Computed values

GaIrV (Cmcm, no. 63) | r2SCAN meta-GGA | unit cell volume 165.7 Å³ | number of formula units Z 4
CsKAs2F8 (C2) | PBEsol+D3(BJ) | unit cell volume (24 atoms) 424.0 Å³
CuMoTi (P4/nmm, no. 129) | r2SCAN meta-GGA | unit cell volume (6 atoms) 86.86 Å³
Kr (Fm-3m) | r²SCAN+D3(BJ) | unit cell volume 185.2 Å³ | number of atoms in the cell 4 | volume per atom 46.31 Å³
Cd2ZnS2Se (P3m1) | DFT (PBEsol) | unit cell volume (6 atoms) 142.9 Å³
Ge2N2O (C2/m, no. 12) | DFT (PBE) | unit cell volume 212.9 Å³ | number of atoms in the cell 20
HfPbN2 (P-3m1, no. 164) | vdW-DF3-opt2 | unit cell volume (8 atoms) 128.0 Å³
plutonium diselenide (P4/nmm, no. 129) | DFT (PBEsol) | unit cell volume 131.6 Å³ | number of atoms in the cell 6
SnIn2ZnP4 (I-42m, no. 121) | DFT (PBEsol) | unit cell volume (16 atoms) 381.0 Å³ | volume per atom 23.82 Å³
TiAl2 (P6222) | rSCAN | unit cell volume (Z = 3) 150.1 Å³
Ag2Cr2SbS6 (C2/m, no. 12) | r2SCAN meta-GGA | unit cell volume 499.8 Å³ | number of formula units Z 2
Li2HSbS4 (P1, no. 1) | r2SCAN meta-GGA | unit cell volume 170.4 Å³ | number of formula units Z 1
Mo3Ta (Cmmm, no. 65) | r2SCAN meta-GGA | unit cell volume 258.2 Å³ | number of atoms in the cell 16
Al2LuScO6 (Pmma, no. 51) | PET-OMAD-S (machine-learned potential) | unit cell volume 194.9 Å³ | number of formula units Z 2
NiLuSi3 (Cmmm, no. 65) | DFT (PBEsol) | unit cell volume 307.8 Å³ | number of atoms in the cell 20
PdCaNa8 (Cmcm, no. 63) | r2SCAN meta-GGA | unit cell volume (Z = 4) 1387 Å³ | volume per atom 34.68 Å³
ZrCo2Ni4 (I4/mmm) | EAM (force field) | unit cell volume 170.0 Å³ | number of formula units Z 2
TiIrCo2 (P4/mmm) | DFT (PBEsol) | unit cell volume 48.33 Å³ | number of atoms in the cell 4 | volume per atom 12.08 Å³
Al2PAs (P3m1, no. 156) | GFN1-xTB (tight binding) | unit cell volume 85.75 Å³ | number of formula units Z 1
Zn2Mg6Ca (P4/mmm, no. 123) | r2SCAN meta-GGA | unit cell volume (Z = 1) 202.3 Å³ | volume per atom 22.48 Å³
W2CaSrO8 (I-4, no. 82) | r2SCAN meta-GGA | unit cell volume 332.2 Å³ | number of formula units Z 2
Lu2GeTe (I-42d, no. 122) | r2SCAN meta-GGA | unit cell volume (16 atoms) 567.3 Å³
Si4C3Ge (Pm, no. 6) | DFT (PBEsol) | unit cell volume (16 atoms) 196.3 Å³ | volume per atom 12.27 Å³
Cd4SO3 (P63mc) | PET-MAD-S 1.6 (machine-learned potential) | unit cell volume (Z = 2) 290.0 Å³
Sn4Ni3 (C2/m, no. 12) | HSE06 hybrid DFT | unit cell volume (Z = 2) 246.1 Å³
Al4RhCuMo10 (I-42m, no. 121) | r2SCAN meta-GGA | unit cell volume 479.5 Å³ | number of formula units Z 2
GaTlF4 (P4/mmm, no. 123) | DFT (PBEsol) (remark: doubtful: two programs disagree under PBEsol) | unit cell volume 94.39 Å³ | number of atoms in the cell 6
GaBNAs (P3m1, no. 156) | DFT (PBEsol) | unit cell volume 50.87 Å³ | number of atoms in the cell 4
V2WTaS8 (P3m1, no. 156) | HSE06+D3(BJ) | unit cell volume (Z = 1) 203.6 Å³ | volume per atom 16.97 Å³
rock-salt CsCl (Fm-3m) | PET-OMat-S (machine-learned potential) | unit cell volume 355.1 Å³ | number of formula units Z 4 | volume per atom 44.39 Å³
CoZrSi (P2_1/m, no. 11) | MACE-MPA-0 (machine-learned potential) | unit cell volume 268.6 Å³ | number of formula units Z 6
Hf2Nb2SeS3Te4 (P1) | r²SCAN+D3(BJ) | unit cell volume (12 atoms) 302.9 Å³